Crystal	Symmetry	Theory	Remark	Result
tetragonal Mo2ZnAgF16	No. 87	r²SCAN+U	-	M_tot 1.0 μB per formula unit
tetragonal thorium ditelluride	No. 129	r²SCAN+rVV10	-	magnetic moment per formula unit 0.00 μB
tetragonal In2AgY6	No. 136	r²SCAN	-	net moment per formula unit 1.36 μB
trigonal PdPtFe	No. 156	r²SCAN	not the ground state	net magnetic moment 3.82 μB per formula unit
hexagonal ReW3Se8	No. 187	PBE+D3(BJ)	-	magnetic moment 0.42 μB/formula unit
tetragonal Co3ZrSc2	No. 123	HSE06	another spin order may be lower	magnetic moment 1.29 μB/formula unit
monoclinic TiULi2S4	No. 10	r²SCAN	-	net magnetic moment 0.00 μB/formula unit
orthorhombic NiHf2P	No. 38	PBEsol	-	magnetic moment 0.00 μB per formula unit
VSn2Se6	P-3m1	LDA	another spin order may be lower	magnetic moment 1.15 μB/formula unit
orthorhombic MnTiH	No. 51	r²SCAN	-	magnetic moment per formula unit 0.00 μB
tetragonal Re4BeCu2O16	No. 98	r²SCAN	-	magnetic moment 0.00 μB/formula unit
orthorhombic In3PtPrMg	No. 51	PBEsol	another spin order may be lower	net magnetic moment 2.36 μB/formula unit
ZrNiH	Cmcm	r²SCAN	-	net magnetic moment 0.00 μB per formula unit
tetragonal cesium monoantimonide	No. 88	r²SCAN+rVV10	-	magnetic moment 0.00 μB/formula unit
CsSrSb	P4/nmm	r²SCAN+rVV10	-	magnetic moment per formula unit 0.00 μB
orthorhombic PbNiRbO4	No. 62	r²SCAN	-	magnetic moment 0.00 μB per formula unit
rhombohedral TcSrCl6	No. 148	r²SCAN+rVV10	-	total spin moment per formula unit 0.00 μB
trigonal GeSi2O6	No. 145	r²SCAN	-	magnetic moment 0.00 μB per formula unit
K4GdNp3O12	C2/m	r²SCAN+U	-	magnetic moment 9.0 μB/formula unit
tetragonal CuNiFe	No. 129	r²SCAN	-	magnetic moment 0.00 μB per formula unit
orthorhombic YKGeS3	No. 62	r²SCAN+rVV10	-	total magnetic moment 0.00 μB per formula unit
Mg2Rh	P4/mmm	r²SCAN	-	net moment 0.00 μB/formula unit
tetragonal Ta2Ca3O8	No. 88	r²SCAN	-	total magnetic moment per formula unit 0.00 μB
monoclinic CuBa2TeO6	No. 12	rVV10	in its own antiferromagnetic order	magnetic moment 0.00 μB/formula unit
rhombohedral MgGe2W3O12	No. 167	r²SCAN	-	magnetic moment per formula unit 0.00 μB
tetragonal NiUC2	No. 129	rVV10	-	magnetic moment 1.10 μB per formula unit
TiV2MoO10	Pc	r²SCAN+rVV10	-	total spin moment per formula unit 0.00 μB
orthorhombic Mg3TeS2	No. 36	r²SCAN+rVV10	-	total magnetic moment 0.00 μB/formula unit
monoclinic Ni5MgAs4	No. 11	r²SCAN+rVV10	-	total magnetic moment 0.00 μB/formula unit
Sc6W3Sn2C6	P-31m	r²SCAN	-	total spin moment 0.00 μB/formula unit
rhombohedral Re10W2Zr5Hf	No. 160	r²SCAN	-	total magnetic moment 0.00 μB per formula unit
rock-salt indium(III) arsenide	No. 225	r²SCAN	-	total spin moment per formula unit 0.00 μB